First-principles data

Formula & Space group & Functional & Result \\
\hline
ordered Hf$_{0.5}$Zr$_{0.5}$O$_2$ & I-4m2, no. 119 & vdW-DF-cx & unit-cell volume 170.4 Å³; number of atoms in the cell 12 \\
WN & F-43m & PET-OMat-S (machine-learned potential) & unit-cell volume (Z = 4) 101.1 Å³ \\